Calculated properties

## MgInBi (space group F-43m, no. 216)
r2SCAN+rVV10 results
plasmonic quality −ε1/ε2 at 633 nm: 1.4
sunlight absorbed by an opaque piece: 19 %
daylight through a 10 nm film: 23 %
mean interband ε2 from 800 to 2500 nm: 128